Simulation summary

formula & space group & theory & remark & result \\
\hline
NiLi$_2$N & P6/mmm & GGA-PBEsol & - & cell volume V (4 atoms) 42.52 Å³ \\
Cd$_4$SnS$_4$Se & R3m & rev-vdW-DF2 & doubtful & cell volume V (hexagonal axes, Z = 3) 645.6 Å³ \\